Simulation summary

Calculations on PtIr2Mo2B5 (Imm2, no. 44) with DFT-r2SCAN yield a wavelength at the reflectance minimum of 520 nm and a dip reflectance of 48 %.

With DFT-r2SCAN, we obtain for Tl3InO6 (R-3) a calculated bandgap energy of 0.1 eV.

Calculations on dilithium chromate (Li2CrO4) (R-3, no. 148) with DFT-r2SCAN yield a K/G of 2.85, a longitudinal sound velocity vL of 5.45 km s⁻¹, a transverse elastic wave velocity vt of 2.66 km s⁻¹, a mean sound speed of 2.99 km s⁻¹, a θ_Debye of 385 K and a κL,min of 1.1 W/(m·K).

Calculations on EuZn11 (I41/amd) with DFT-r2SCAN yield a d ln M/d ln V of 0.03 and a bulk modulus (K) of 85.7 GPa.

Calculations on PbFCl-type HoSF with DFT-r2SCAN yield an average Bader volume of Ho of 13.4 Å^3, an average Bader volume of S of 23.1 Å^3 and an average Bader volume of F of 10.9 Å^3.

With AM05, we obtain for GaInCdSe2Te2 (C2, no. 5) (under uniaxial strain of -2.4% in the [001] direction) a strain-induced change in total energy of 1.599 meV per atom and an axial stress under uniaxial loading (tensile positive) of -0.635 GPa.

With r²SCAN+rVV10, we obtain for Y5Sb3 (10-11) (P63/mcm, no. 193) (terminated by a half layer of Y over Sb) an Y surface-atom displacement along the outward normal, referenced to the slab center of -0.34 Å.

With DFT-r2SCAN, we obtain for Cu2PbCaF8 (I-4, no. 82) a m*_DOS (electrons) of 11 m0, an effective density of states in the conduction band at 300 K of 9.6e+20 per cm³, a splitting between the lowest CB and the next like-spin CB of 3.48 eV, a separation between Ec↑ and Ec↓ of 0.04 eV, a hole effective mass of 4.0 m0 and a density of states effective mass of holes of 7.4 m0.

With r²SCAN+rVV10, we obtain for NiO4F2 (Pca21, no. 29) a rigidity modulus of 7.7 GPa, an E-modulus of 19.9 GPa, a Poisson ratio of 0.29, a theoretical density of 2.99 g cm⁻³, a bulk modulus (K) of 13.9 GPa and a universal anisotropic index of 1.3.

With DFT-PBEsol, we obtain for BeAgAs (P63/mmc, no. 194) a softest optical mode frequency at q = 0 (negative if unstable) of -47.24 cm-1.

With r²SCAN+rVV10, we obtain for PbGaCl3 (C2/m) an occupation n_6s per Pb atom of 2.0, a centre of gravity of the occupied Pb 6s states with respect to the top of the valence band of -6.41 eV, an occupation n_6p per Pb atom of 1.2, an occupation n_4s per Ga atom of 1.9, a centre of gravity of the occupied Ga 4s states with respect to the top of the valence band of -2.43 eV and an occupation n_4p per Ga atom of 0.8.

Calculations on Pd3Cu2O5 (P42/m, no. 84) (temperature: 300) with r²SCAN+U yield a 4-phonon to total scattering rate ratio τ_4ph⁻¹/τ_tot⁻¹ for heat-carrying modes (phonon BTE, r2SCAN+U, 300 K) of 7.8 %, a mean free path at which the normalized cumulative κph reaches 0.5 at 300 K in r²SCAN+U BTE calculations of 148.7 nm and a relative increase in r²SCAN+U κph at T = 300 K with isotope scattering switched off of 5.9 %.

Calculations on H_O in zircon-type lutetium vanadate (site fraction 1/24) with DFT-PBEsol yield a ΔE_sub of 4.7 eV.

Calculations on Mg4Ag2Au (R-3m) with DFT-r2SCAN yield an imaginary part of the interband dielectric function at 0.5 eV of 57, an imaginary part of the interband dielectric function at 0.75 eV of 55, an imaginary part of the interband dielectric function at 1 eV of 66, an imaginary part of the interband dielectric function at 1.25 eV of 38, an imaginary part of the interband dielectric function at 1.5 eV of 25 and an imaginary part of the interband dielectric function at 2 eV of 16.

With DFT-HSE06, we obtain for MnLuRbTe3 (Cmcm, no. 63) a calculated minimum direct band gap of 2.36 eV and a calculated band gap with SOC of 2.04 eV.

With r²SCAN+rVV10, we obtain for YOF(0001) [R-3m] on top of LiI(111) [Fm-3m] a work of separation W_sep of 0.325 J/m^2, a smallest cross-interface atomic separation of 1.94 Å and an interface dipole potential of -0.610 eV.

With DFT-r2SCAN, we obtain for Ca3Ta2O8 (C2/c) an elastic modulus c46 of 1.5 GPa.

With DFT-r2SCAN, we obtain for Ca3Au2Ga4 (C2/m) an E_form of -0.7 eV atom⁻¹.

With r²SCAN+rVV10, we obtain for TlFr2SbI6 (Fm-3m, no. 225) a ΔE_hull of 36 meV per atom, a theoretical density of 5.29 g cm⁻³ and an E_form (SOC) of -0.972 eV atom⁻¹.

Calculations on Ga2IrNiLa (I-4m2, no. 119) with DFT-r2SCAN yield a ρλ along the worst axis of 17.5 ×10⁻¹⁶ Ω m².

With r²SCAN0, we obtain for La2SiO5 (P21/c) a magnetic moment per atom of 0.0 μ_B/atom.

Calculations on N_S in ZnDy2S4 (Pnma, no. 62) (Wyckoff 4c, x = 0.41, y = 0.25, z = 0.27, in the chemical potential limit that most favors the defect) with r²SCAN with HSE06 band edges yield a midgap formation energy of 1.04 eV.

Calculations on HfSc2N3 (P-3m1, no. 164) with DFT-HSE06 yield a calculated bandgap energy of 0.0 eV.

With r²SCAN+rVV10, we obtain for La4SrSb5 (Immm, no. 71) an elastic modulus c44 of 13.4 GPa, an elastic modulus c55 of 51.2 GPa and an elastic modulus c66 of 13.3 GPa.

With DFT-r2SCAN, we obtain for V5Cs3O14 (P31m, no. 157) a K/G of 1.96, a longitudinal sound velocity vL of 4.28 km s⁻¹, a transverse elastic wave velocity vt of 2.36 km s⁻¹, a mean sound speed of 2.63 km s⁻¹, a θ_Debye of 302 K and a κL,min of 0.75 W/(m·K).

With DFT-r2SCAN, we obtain for TaIr2 (Pnma) (no spin) an E_form of -0.7 eV atom⁻¹.

Calculations on Si(111) [Fd-3m] covered by ScVO4(101) [I41/amd], lattice match 2 with r²SCAN+rVV10 with HSE06 band edges yield a valence band step from Si to ScVO4 of -3.32 eV and a conduction band step from Si to ScVO4 of -0.298 eV.

With DFT-r2SCAN, we obtain for Sn2Ni2Ce (P4/nmm, no. 129) an E_form of -0.5 eV atom⁻¹.

Calculations on electrons in Ca2BiGaO6 (P21/c) with HSE06 + SOC yield a thermoelectric power at 600 K and a carrier density of 1e+18 cm⁻³ of -501 μV K⁻¹, a thermoelectric power at 600 K and a carrier density of 1e+19 cm⁻³ of -305 μV K⁻¹ and a thermoelectric power at 600 K and a carrier density of 1e+20 cm⁻³ of -131 μV K⁻¹.

Calculations on IrLiRb2Cl6 (I4/m, no. 87) with DFT-HSE06 (remark: doubtful) yield a calculated smallest direct gap of 2.999 eV.

Calculations on rhombohedral samarium oxide fluoride (0001) (6.4 Å thick film) with r²SCAN+SOC yield a work function Φ of 5.0 eV.

With DFT-r2SCAN, we obtain for PdFeCo2Se6 (R3, no. 146) an occupation n_4p per Se atom of 4.4 and an occupied Se 4p band center relative to the Fermi level of -3.80 eV.